monoclinic Mn8Ca3NaO16 (space group Pm) by r²SCAN+U -> net moment per formula unit 0.00 μB
Mn3CrS4 (space group I222) by r²SCAN+rVV10 -> net moment per formula unit 0.00 μB
monoclinic ZnMnSb (space group P2_1/m) by r²SCAN -> net moment per formula unit 0.00 μB
trigonal Nb2HfTe4Se2 (space group P3m1) by r²SCAN+rVV10 -> net moment per formula unit 1.82 μB